{"compound": "Sc3RuPt2Ga3", "space_group": "#189", "method": "r²SCAN", "L*": 73, "a* value": 2, "CIELAB yellow-blue coordinate b*": -3, "CIELAB chroma C*": 3}
{"compound": "Ta2VMn3", "space_group": "#123", "method": "r²SCAN", "L*": 82, "a* value": 2, "CIELAB yellow-blue coordinate b*": 0.00, "CIELAB chroma C*": 2}
{"compound": "Hf3CoNi2", "space_group": "P4/mmm", "method": "r²SCAN", "L*": 72, "a* value": -1, "CIELAB yellow-blue coordinate b*": 1, "CIELAB chroma C*": 1}
{"compound": "CaAuZn2Sn", "space_group": "#107", "method": "r²SCAN", "L*": 79, "a* value": 1, "CIELAB yellow-blue coordinate b*": -1, "CIELAB chroma C*": 2}
{"compound": "Ag3Sn4", "space_group": "#12", "method": "r²SCAN", "L*": 91, "a* value": -1, "CIELAB yellow-blue coordinate b*": 4, "CIELAB chroma C*": 4}
{"compound": "H2Te", "space_group": "#11", "method": "r²SCAN+rVV10", "L*": 76, "a* value": 16, "CIELAB yellow-blue coordinate b*": 9, "CIELAB chroma C*": 18}
{"compound": "Ca2Au3GaGe4", "space_group": "#115", "method": "r²SCAN", "L*": 78, "a* value": 2, "CIELAB yellow-blue coordinate b*": 2, "CIELAB chroma C*": 2}
{"compound": "AgGa5", "space_group": "#65", "method": "r²SCAN", "L*": 95, "a* value": 0.00, "CIELAB yellow-blue coordinate b*": 0.00, "CIELAB chroma C*": 0.00}
{"compound": "D024 ZrPt3", "method": "r²SCAN", "L*": 79, "a* value": 2, "CIELAB yellow-blue coordinate b*": -2, "CIELAB chroma C*": 3}
{"compound": "HfRhP", "space_group": "#62", "method": "r²SCAN", "L*": 78, "a* value": 1, "CIELAB yellow-blue coordinate b*": 4, "CIELAB chroma C*": 4}
{"compound": "CuPdOSe", "space_group": "#129", "method": "r²SCAN", "L*": 73, "a* value": 6, "CIELAB yellow-blue coordinate b*": -6, "CIELAB chroma C*": 9}
{"compound": "Ag4AuZn8", "space_group": "Pmm2", "method": "r²SCAN", "L*": 89, "a* value": -1, "CIELAB yellow-blue coordinate b*": -1, "CIELAB chroma C*": 2}
{"compound": "BaMgAu2In", "space_group": "I-4m2", "method": "r²SCAN", "L*": 82, "a* value": 7, "CIELAB yellow-blue coordinate b*": 9, "CIELAB chroma C*": 11}
{"compound": "MgZr2Al", "space_group": "#123", "method": "r²SCAN", "L*": 77, "a* value": 0.00, "CIELAB yellow-blue coordinate b*": 1, "CIELAB chroma C*": 1}
{"compound": "Y2Pt4ZnSn3", "space_group": "#115", "method": "r²SCAN", "L*": 71, "a* value": 7, "CIELAB yellow-blue coordinate b*": 5, "CIELAB chroma C*": 9}
{"compound": "ZrNiPdAl5", "space_group": "#107", "method": "r²SCAN", "L*": 77, "a* value": 2, "CIELAB yellow-blue coordinate b*": 3, "CIELAB chroma C*": 4}